Simulation summary

ordered CdSiAs₀.₅P₁.₅ [C2, No. 5], Hᵢ center, under the most favorable growth conditions for the defect by r2SCAN with HSE06 band edges -> defect formation energy at mid-gap 1.49 eV